[PBEsol] BeCdP₄PbSn [I4̄] (remark: doubtful: the gap is so narrow that the bands may be crossed or inverted): calculated Eg = 0.1 eV
[r2SCAN] C₂La₂W [P4₂/mnm]: calculated Eg = 0.0 eV
[LAK] BeBr₃IZn [P1]: calculated Eg = 4.4 eV
[HSE06] BaSi2O2N2 [Cmc21]: calculated Eg = 4.4 eV [measured: BaSi2O2N2 (phase not stated): band gap = 6.6 eV]
[vdW-DF-cx] CsCl-type AlIr: calculated Eg = 0.0 eV
[HSE06] CuGeSe₃Y [Cmcm]: calculated Eg = 0.9 eV
[HSE06] MnS₆Sc₂Zr [R3]: calculated Eg = 2.3 eV
[HSE06] GeIn₂Li₂Se₆ [Cc]: calculated Eg = 2.2 eV [measured: band gap = 2.3 eV]
[r2SCAN] Mo₂O₈U [Pban]: calculated Eg = 0.5 eV
[LDA] CdMgSe₃Zn [P2₁]: calculated Eg = 1.3 eV
[BLYP] K₄O₆SSe [P3m1], -3% equibiaxial strain in (0001): calculated Eg = 4.6 eV
[HSE06] C18H10Cl2N2O4 [P21/c]: calculated Eg = 1.8 eV
[HSE06] Cl₃Sb [Pnma]: calculated Eg = 4.5 eV
[r²SCANh+SOC] Ga₂HfMgO₆ [R3], uniaxial strain ∥ [112̄0]: +2.4%: calculated Eg = 5.2 eV
[M06-2X] O₆SnSrTi₂ [R3], at 4 GPa: calculated Eg = 5.8 eV
[HSE06] La₂MnO₆Zn [R3̄]: calculated Eg = 3.6 eV